LuSbO4 (space group P2/c), on the lattice of LuBiO4 | HSE06 | lowest optical phonon at the zone centre (negative if imaginary): 39.04 cm⁻¹
tetragonal Ga$_2$Al$_2$B$_3$As$_7$ (space group I$\bar{4}$m2, No. 119) | PBEsol | lowest optical phonon at the zone centre (negative if imaginary): 53.29 cm⁻¹
cubic TiIr$_7$ (space group Fm$\bar{3}$m, No. 225), +2% biaxial strain in the (001) plane | GFN1-xTB (tight binding) | lowest optical phonon at the zone centre (negative if imaginary): 70.25 cm⁻¹
trigonal MgZrTeO$_6$ (space group P312, No. 149), +1% biaxial strain in the (11-20) plane | HSE06 | lowest optical phonon at the zone centre (negative if imaginary): 64.90 cm⁻¹
monoclinic Cd$_3$HgZn$_2$Te$_6$ (space group Cm, No. 8), +3% biaxial strain in the (100) plane | HSE06 | lowest optical phonon at the zone centre (negative if imaginary): 29.65 cm⁻¹
tetragonal NaBaOH (space group P4/nmm, No. 129) | PBEsol | lowest optical phonon at the zone centre (negative if imaginary): 46.94 cm⁻¹
HfPd8 (space group I4/mmm) | GFN1-xTB (tight binding) | lowest optical phonon at the zone centre (negative if imaginary): 75.36 cm⁻¹
monoclinic CaC$_2$N$_2$Se$_2$ (space group C2/c, No. 15), +1.2% uniaxial strain along [010] | HSE06 | lowest optical phonon at the zone centre (negative if imaginary): 46.44 cm⁻¹
KMgPCl6 (space group P312), +2.4% biaxial strain in the (10-10) plane | r2SCAN | lowest optical phonon at the zone centre (negative if imaginary): 44.95 cm⁻¹ | mean electronic relative permittivity: 3.018 | long-wavelength refractive index (mean over directions): 1.737
rhombohedral Al$_4$Sb$_3$As (space group R$\bar{3}$m, No. 166), at 6 GPa | PBEsol | lowest optical phonon at the zone centre (negative if imaginary): 70.33 cm⁻¹
tetragonal MgCd$_2$HgSe$_4$ (space group I$\bar{4}$2m, No. 121), +2.4% biaxial strain in the (001) plane, other dimensions held | PET-MAD-S 1.6 (machine-learned potential) | lowest optical phonon at the zone centre (negative if imaginary): 37.84 cm⁻¹
VTiCN (space group R3m), at 7.5 GPa | PBEsol | lowest optical phonon at the zone centre (negative if imaginary): 211.8 cm⁻¹
rhombohedral Hg$_2$Zn$_3$S$_2$Te$_3$ (space group R3m, No. 160), +3% shear strain between [1-100] and [11-20] | r2SCAN | lowest optical phonon at the zone centre (negative if imaginary): 17.13 cm⁻¹
SrCaTi2O6 (space group Imm2) | HSE06 | lowest optical phonon at the zone centre (negative if imaginary): -80.69 cm⁻¹
chalcopyrite MgSiAs$_2$, +3% biaxial strain in the (001) plane, other dimensions held | SevenNet-l3i5+D3(BJ) (machine-learned potential) | lowest optical phonon at the zone centre (negative if imaginary): 78.69 cm⁻¹
tetragonal Ti$_3$Li (space group P4/mmm, No. 123) | MACE-MPA-0 (machine-learned potential) | lowest optical phonon at the zone centre (negative if imaginary): 121.2 cm⁻¹
gamma-TiCu (space group P4/nmm, No. 129), +4.5% shear strain between [100] and [001] | PBEsol | lowest optical phonon at the zone centre (negative if imaginary): 171.1 cm⁻¹
V2Fe (space group Fmmm) | PBEsol | lowest optical phonon at the zone centre (negative if imaginary): 163.8 cm⁻¹
rhombohedral CO$_2$ (space group R$\bar{3}$m, No. 166), at 1.5 GPa | rVV10 | lowest optical phonon at the zone centre (negative if imaginary): 186.7 cm⁻¹
tetragonal LaScPt$_2$Zn (space group I$\bar{4}$m2, No. 119), +3% biaxial strain in the (001) plane | HSE06 | lowest optical phonon at the zone centre (negative if imaginary): 65.36 cm⁻¹
AgScGeO4 (space group I-4), on the lattice of AgAlGeO4 | r2SCAN | lowest optical phonon at the zone centre (negative if imaginary): 51.42 cm⁻¹ | mean electronic relative permittivity: 3.476 | long-wavelength refractive index (mean over directions): 1.864 | birefringence (extraordinary less ordinary index): -0.047
cubic TiCo$_3$B (space group Pm$\bar{3}$m, No. 221) | r2SCAN | lowest optical phonon at the zone centre (negative if imaginary): 137.4 cm⁻¹
VW (space group Fd-3m), +0.75% biaxial strain in the (111) plane | PBEsol | lowest optical phonon at the zone centre (negative if imaginary): 190.3 cm⁻¹
Li2ScGaSe4 (space group I-4) | MACE-MPA-0 (machine-learned potential) | lowest optical phonon at the zone centre (negative if imaginary): 63.07 cm⁻¹
InGeSb (space group P63mc) | PET-MAD-S 1.6 (machine-learned potential) | lowest optical phonon at the zone centre (negative if imaginary): 44.96 cm⁻¹
1T-TiS$_2$, +2.25% shear strain between [11-20] and [1-100] | GFN1-xTB (tight binding) | lowest optical phonon at the zone centre (negative if imaginary): 219.6 cm⁻¹
rhombohedral PtNi$_2$Si$_4$ (space group R$\bar{3}$m, No. 166), at 9 GPa | MACE-MPA-0 (machine-learned potential) | lowest optical phonon at the zone centre (negative if imaginary): 86.65 cm⁻¹
monoclinic ZrSn$_3$S$_6$Se$_2$ (space group C2/m, No. 12) | PBEsol | lowest optical phonon at the zone centre (negative if imaginary): -34.74 cm⁻¹
tetragonal Ti$_4$As$_5$ (space group I4/m, No. 87) | HSE06 | lowest optical phonon at the zone centre (negative if imaginary): 102.7 cm⁻¹
monoclinic Ta$_3$Nb$_3$As$_3$Sb$_2$P (space group C2, No. 5) | r2SCAN | lowest optical phonon at the zone centre (negative if imaginary): 83.61 cm⁻¹
monoclinic Ba$_2$Cu$_3$AgO$_4$ (space group C2/m, No. 12), at 3 GPa | HSE06 | lowest optical phonon at the zone centre (negative if imaginary): 38.77 cm⁻¹
Cd3ZnTe3S (space group Pmm2), -2% uniaxial strain along [001] | PET-OMat-S (machine-learned potential) | lowest optical phonon at the zone centre (negative if imaginary): 31.24 cm⁻¹